Computed values

r²SCAN gives Al1 Cu1 Pd1 Zr1 (P6<sub>3</sub>mc, no. 186) a ρλ product along the least favorable axis of 23.0 ×10⁻¹⁶ Ω m².
r²SCAN predicts that Ca3 In2 Si4 (C2/m, no. 12) has an imaginary part of the interband dielectric function at 3 eV of 23 and an imaginary part of the interband dielectric function at 5 eV of 6.7.
r2SCAN+rVV10 gives a-GeSe (remark: a learned potential made the glass) a dens. of 4.78 g/cm^3.
HSE predicts that N on the B site in B2 Ba4 N4 O1 (Cmce, no. 64) (remark: further charges may be stable) has an E(+2/0) - E<sub>VBM</sub> of 1.74 eV, an E<sub>CBM</sub> - E(+2/0) of 2.27 eV, an E(0/-1) - E<sub>VBM</sub> of 3.34 eV, an E<sub>CBM</sub> - E(0/-1) of 0.67 eV, an E(-1/-2) - E<sub>VBM</sub> of 3.43 eV and an E<sub>CBM</sub> - E(-1/-2) of 0.57 eV.